Computed values

| Crystal | Symmetry | Method | Remark | Result |
|---|---|---|---|---|
| Rh2YB2C | I4/mmm, no. 139 | r2SCAN-L | - | unit cell volume (Z = 2) 148.4 Å³ |
| PtPdMg2Sr2Si4 | C222, no. 21 | OFR2 | - | cell volume 384.6 Å³; number of atoms in the cell 20 |
| Al4TeSeS2 | P3m1, no. 156 | PBE+D3(BJ) | doubtful | unit cell volume 194.4 Å³; number of formula units Z 1 |
| Cs2NaF3 | P-3m1 | DFT (PBEsol) | - | volume of the unit cell 127.8 Å³; number of atoms in the cell 6 |
| LiHg2In | P4/mmm | r2SCAN+rVV10 | - | unit cell volume 83.68 Å³; number of atoms in the cell 4 |
| GaInCu2S4 | I-4, no. 82 | PET-MAD-S 1.6 (machine-learned potential) | - | volume of the conventional unit cell 318.6 Å³; number of formula units Z 2 |
| Zn2HfSb | I-4m2, no. 119 | OFR2 | - | unit cell volume (Z = 2) 142.8 Å³ |
| KLi3Se2 | Pmn21 | r2SCAN+rVV10 | - | unit cell volume 253.9 Å³; number of formula units Z 2 |